First-principles data

Q: What does r2SCAN meta-GGA give for Rb2SeCl4IBr (I4mm)?
A: The unit cell volume (Z = 2) is 575.8 Å³.

Task: estimate the r2SCAN meta-GGA result for Mn5As4 (I4/m).
Answer: unit cell volume 323.3 Å³ and number of atoms in the cell 18